{"formula": "ordered SrPt₂Sn₀.₅Ge₀.₅Si", "sg": "P4̄m2", "case": "at 8 GPa", "xc": "TPSS", "density of states within about 0.2 eV of the Fermi level [states/eV per atom]": 0.408}
{"formula": "rock-salt PbTe", "sg": "Fm3̄m", "expt.": "bulk modulus = 41.3 GPa (cubic, from single-crystal elastic constants)", "xc": "PET-MAD-S 1.6 (machine-learned potential)", "bulk modulus [GPa]": 39}
{"formula": "ordered In₀.₂₅Ga₀.₅Al₀.₂₅Sb", "sg": "P4̄2m", "xc": "hybrid DFT (HSE06)", "lowest optical phonon at the zone centre (negative if imaginary) [cm⁻¹]": 50.36}
{"formula": "Li₅VSi₂O₈", "sg": "C2", "xc": "r²SCAN+U", "free path beyond which half of the heat is carried at 300 K by the Boltzmann equation in r2SCAN+U [nm]": 34.1, "share of the heat-carrying phonons' scattering that is by four-phonon collisions at 300 K by the Boltzmann equation in r2SCAN+U [%]": 8.4}
{"formula": "NbNi2Zn", "sg": "P4/mmm", "xc": "DFT (r2SCAN)", "volume [Å³/atom]": 12.8}
{"formula": "ThOSe", "sg": "P4/nmm", "case": "hole-type charge carriers", "xc": "HSE06 + spin-orbit coupling", "Seebeck coefficient at 900 K (doping 1e+18 per cm³) [μV/K]": 574, "Seebeck coefficient at 900 K (doping 1e+19 per cm³) [μV/K]": 379, "Seebeck coefficient at 900 K (doping 1e+20 per cm³) [μV/K]": 206, "Seebeck coefficient at 900 K (doping 1e+21 per cm³) [μV/K]": 78}
{"formula": "Ta₃W₂V", "sg": "P4/mmm", "xc": "hybrid DFT (HSE06)", "lowest optical phonon at the zone centre (negative if imaginary) [cm⁻¹]": 53.87}
{"formula": "Mg₂GeO₄", "sg": "Fd3̄m", "xc": "DFT (r2SCAN)", "field gradient Vzz (Mg) [×10²¹ V/m²]": 0.94, "field gradient's asymmetry (Mg)": 0.00, "quadrupole coupling size (Mg) [MHz]": 4.50, "highest NQR line (Mg) [MHz]": 1.35, "field gradient Vzz (Ge) [×10²¹ V/m²]": 0.00, "field gradient Vzz (O) [×10²¹ V/m²]": 11.3}
{"formula": "Ba₄O₃", "sg": "P4̄3m", "xc": "r²SCAN+rVV10", "remark": "without LO-TO splitting", "top optical phonon [cm-1]": 335}
{"formula": "ordered YSc₀.₅In₀.₅N₂", "sg": "Pmmm", "xc": "vdW-DF3-opt1", "remark": "doubtful: it includes the strain energy of another functional's geometry", "energy of formation [eV/atom]": -1.48}
{"formula": "BaSrNbWO₆", "sg": "F4̄3m", "xc": "hybrid DFT (HSE06)", "sizes of the largest moments within atomic spheres (W) [μB]": 1.18}
{"formula": "CsCuFe₂Se₃S", "sg": "Pc", "xc": "hybrid DFT (HSE06)", "theoretical least direct gap [eV]": 1.96, "theoretical band gap with spin-orbit coupling [eV]": 1.60}
{"formula": "La6CoCu2", "sg": "P21/c", "xc": "DFT (r2SCAN)", "states at the Fermi level [per eV per atom]": 0.95}
{"formula": "Mg₂NbIn₄", "sg": "I4/mmm", "xc": "DFT (r2SCAN)", "quadrupole coupling size (Nb) [MHz]": 13.5, "highest NQR line (Nb) [MHz]": 2.25, "field gradient Vzz (In) [×10²¹ V/m²]": -14.6, "field gradient's asymmetry (In)": 0.62, "quadrupole coupling size (In) [MHz]": 273, "highest NQR line (In) [MHz]": 44.1}
{"formula": "CaAg₃F₆", "sg": "Cmmm", "xc": "DFT (r2SCAN)", "distance to the next valence band of its spin [eV]": 0.00}
{"formula": "Ti₂PdIn", "sg": "P4/mmm", "xc": "DFT (r2SCAN)", "electrons per atom (filled shells, Ti 3d)": 2.9, "band centre from the Fermi level (filled shells, Ti 3d) [eV]": -1.54, "electrons per atom (filled shells, Pd 4d)": 9.2, "band centre from the Fermi level (filled shells, Pd 4d) [eV]": -3.49, "electrons per atom (filled shells, In 5s)": 1.2, "band centre from the Fermi level (filled shells, In 5s) [eV]": -6.32}